| formula | symmetry | system | functional | remark | result |
|---|---|---|---|---|---|
| HgZn3Se4 | Pmn21 | holes | r²SCAN + SOC | - | maximum PF/τ at 600 K 17 ×10¹⁰ W/(m K² s); maximum PF/τ at 900 K 32 ×10¹⁰ W/(m K² s) |
| Bi3FeCr2O12 | C2/c | - | r²SCAN+U | - | modulus of the Fe atomic spin moment with SO coupling 3.85 μB |
| monoclinic CaAu₁₁Si | #12 | - | DFT (r2SCAN) | - | electronic DOS at the Fermi energy 0.30 per eV per atom |
| 2D heterostructure BiI₃/WSe₂ | - | - | HSE06 with r²SCAN's spin-orbit shift | - | computed Eg(bottom layer) 1.72 eV; computed Eg(top layer) 2.16 eV |
| Te₃₃.₃₃O₆₆.₆₇ glass (at.%) | - | O self-interstitial (Oᵢ) | hybrid DFT (HSE06) | this method missed its lab check; a learned potential made the glass; only 2 of 6 sites gave a value | spread (1σ) across sites of the vertical defect level above Ev for charge -2 to -1 0.02 eV |
| cubic Fe₂GeO₄ | #227 | - | BLYP | - | enthalpy of formation -1.30 eV atom⁻¹ |
| Rb2NaTa3O9 | P-3m1 | - | SevenNet-0 (machine-learned potential) | - | enthalpy of formation -2.62 eV atom⁻¹ |
| cubic TiIrPdAl | #216 | - | DFT (r2SCAN) | - | real part of the relative permittivity at 633 nm 6.6; ε2 at 633 nm 11 |